First-principles data

With DFT-r2SCAN, we obtain for CaBi2O6 (space group P42/mnm) (at 600 K) a median free path (heat carriers) of 24 nm, a median speed (heat carriers) of 2.6 km/s and a median lifetime (heat carriers) of 7.6 ps.